copper indium ditelluride (I-42d, No. 122) by r²SCAN (remark: without LO-TO splitting) → top zone-centre optical mode 170 cm-1